Calculated properties

Calculations on hexagonal NbB₂ (P6₃/mmc) with PBEsol+DMFT yield an electronic heat capacity coefficient γ of 0.687 mJ/(mol K²). In experiments on NbB2 (P6/mmm), the Sommerfeld coefficient is 2.331 mJ/(mol K²).
With PBEsol+DMFT, we obtain for tetragonal WCoAl₅ (P4/mmm) an electronic heat capacity coefficient γ of 12.817 mJ/(mol K²).
With PBEsol+DMFT, we obtain for tetragonal RuCuZn₂ (P4/mmm) an electronic heat capacity coefficient γ of 4.460 mJ/(mol K²).
Calculations on tetragonal Ba₂MoO₄ (I4/mmm) with PBEsol+DMFT yield an electronic heat capacity coefficient γ of 15.603 mJ/(mol K²).
With PBEsol+DMFT, we obtain for cubic V (001) (Pm-3n) (4.1 Å film) an electronic heat capacity coefficient γ of 6.676 mJ/(mol K²).
Calculations on trigonal HfMoSe₂Te₂ (P-3m1) with PBEsol+DMFT yield an electronic heat capacity coefficient γ of 4.158 mJ/(mol K²).
Calculations on monoclinic LaPd₅Ge₂ (C2/m) with PBEsol+DMFT yield an electronic heat capacity coefficient γ of 8.776 mJ/(mol K²).
Calculations on orthorhombic Mg₂RuIn (Cmcm) with PBEsol+DMFT yield an electronic heat capacity coefficient γ of 4.572 mJ/(mol K²).
Calculations on orthorhombic CuCoTiSe₄ (Imma) with PBEsol+DMFT yield an electronic heat capacity coefficient γ of 4.571 mJ/(mol K²).
Calculations on tetragonal Ta₂NbPt (P4/mmm) with PBEsol+DMFT yield an electronic heat capacity coefficient γ of 9.060 mJ/(mol K²).
Calculations on tetragonal Ti₂TaGe (P4/mmm) with PBEsol+DMFT yield an electronic heat capacity coefficient γ of 8.800 mJ/(mol K²).
Calculations on monoclinic ScHfTi₂N₄ (P2/m) with PBEsol+DMFT yield an electronic heat capacity coefficient γ of 8.184 mJ/(mol K²).
With PBEsol+DMFT, we obtain for tetragonal V₅Ru₄Ni (P4/mmm) an electronic heat capacity coefficient γ of 45.99 mJ/(mol K²).
With PBEsol+DMFT, we obtain for tetragonal MgPd₅Ga₂ (I4/mmm) an electronic heat capacity coefficient γ of 7.840 mJ/(mol K²).
With PBEsol+DMFT, we obtain for hexagonal Y₂NiAs₂ (P6₃/mmc) an electronic heat capacity coefficient γ of 3.780 mJ/(mol K²).
Calculations on rhombohedral TiZrCN (R3m) (-2.4% uniaxial strain along [1-100]) with PBEsol+DMFT yield an electronic heat capacity coefficient γ of 3.140 mJ/(mol K²).
Calculations on a (100) film of Rh6CoPt2 (about 11 Å thick (on the ordered crystal's own axes), with Ir for the outermost Rh) with PBEsol+DMFT yield an electronic heat capacity coefficient γ of 55.692 mJ/(mol K²).
Calculations on hexagonal FeCo₆Ge (P-6m2) with PBEsol+DMFT yield an electronic heat capacity coefficient γ of 64.376 mJ/(mol K²).
Calculations on a (111)-oriented film of Hf₂Co₆B (about 9 Å thick (on the ordered crystal's own axes)) with PBEsol+DMFT yield an electronic heat capacity coefficient γ of 34.020 mJ/(mol K²).
Calculations on orthorhombic Ni₄PdAg₃ (Fmmm) with PBEsol+DMFT yield an electronic heat capacity coefficient γ of 134.88 mJ/(mol K²).
With PBEsol+DMFT, we obtain for tetragonal RuFe₂ZnC (P4/mmm) (+3.6% uniaxial strain along [001], other dimensions held) an electronic heat capacity coefficient γ of 96.30 mJ/(mol K²).
Calculations on tetragonal Co₉ZnGa₂ (P4/mmm) (-3% biaxial strain in the (001) plane) with PBEsol+DMFT yield an electronic heat capacity coefficient γ of 142.6 mJ/(mol K²).
With PBEsol+DMFT, we obtain for tetragonal Ta₅Ti₃ (P4/mmm) an electronic heat capacity coefficient γ of 41.880 mJ/(mol K²).
Calculations on tetragonal Ni₄Cu₅ (I4/mmm) with PBEsol+DMFT yield an electronic heat capacity coefficient γ of 35.100 mJ/(mol K²).
With PBEsol+DMFT, we obtain for cubic YCuO₃ (Pm-3m) an electronic heat capacity coefficient γ of 3.175 mJ/(mol K²).
With PBEsol+DMFT, we obtain for orthorhombic CrIr₂ (Fmmm) an electronic heat capacity coefficient γ of 7.803 mJ/(mol K²).
With PBEsol+DMFT, we obtain for SnMoSe4 (Cm) an electronic heat capacity coefficient γ of 6.924 mJ/(mol K²).
Calculations on tetragonal ZrRuIr₂ (P4/mmm) with PBEsol+DMFT yield an electronic heat capacity coefficient γ of 11.528 mJ/(mol K²).
Calculations on CrTiCoSi (F-43m) (on the lattice of CrMnCoSi) with PBEsol+DMFT yield an electronic heat capacity coefficient γ of 31.048 mJ/(mol K²).
With PBEsol+DMFT, we obtain for monoclinic VZr₅C₆ (C2/m) an electronic heat capacity coefficient γ of 8.96 mJ/(mol K²).
Calculations on hexagonal ordered Zr₀.₅Ti₀.₅Te (P-6m2) (2 + 2 superlattice) with PBEsol+DMFT yield an electronic heat capacity coefficient γ of 0.936 mJ/(mol K²).
Calculations on IrCo2Al (P4/mmm) with PBEsol+DMFT yield an electronic heat capacity coefficient γ of 19.680 mJ/(mol K²).